{"compound": "TiCoNiCu", "space_group": "Pmmm, No. 47", "method": "r²SCAN", "remark": "metallic, and in good metals electrons carry most of the heat", "Pugh's ratio B/G": 2.07, "speed of longitudinal sound waves [km/s]": 6.39, "shear wave velocity [km/s]": 3.46, "average acoustic velocity [km/s]": 3.87, "θ_Debye [K]": 509, "minimum phonon thermal conductivity [W m-1 K-1]": 1.4}
{"compound": "Sm3SbO7", "space_group": "Cmcm, No. 63", "method": "r²SCAN", "Pugh's ratio B/G": 1.85, "speed of longitudinal sound waves [km/s]": 6.21, "shear wave velocity [km/s]": 3.48, "average acoustic velocity [km/s]": 3.87, "θ_Debye [K]": 478, "minimum phonon thermal conductivity [W m-1 K-1]": 1.3}
{"compound": "C4H10CaN8O6", "space_group": "P-1, No. 2", "method": "r2SCAN+rVV10", "Pugh's ratio B/G": 2.59, "speed of longitudinal sound waves [km/s]": 5.03, "shear wave velocity [km/s]": 2.54, "average acoustic velocity [km/s]": 2.85, "θ_Debye [K]": 408, "minimum phonon thermal conductivity [W m-1 K-1]": 1.3}
{"compound": "stannite Cu2HgSiTe4", "space_group": "I-42m", "method": "r2SCAN+rVV10", "Pugh's ratio B/G": 2.39, "speed of longitudinal sound waves [km/s]": 3.69, "shear wave velocity [km/s]": 1.91, "average acoustic velocity [km/s]": 2.14, "θ_Debye [K]": 211, "minimum phonon thermal conductivity [W m-1 K-1]": 0.46}
{"compound": "CaAg2InS4", "space_group": "I-42m, No. 121", "method": "r²SCAN", "remark": "metallic, and in good metals electrons carry most of the heat", "Pugh's ratio B/G": 3.60, "speed of longitudinal sound waves [km/s]": 4.07, "shear wave velocity [km/s]": 1.83, "average acoustic velocity [km/s]": 2.07, "θ_Debye [K]": 219, "minimum phonon thermal conductivity [W m-1 K-1]": 0.55}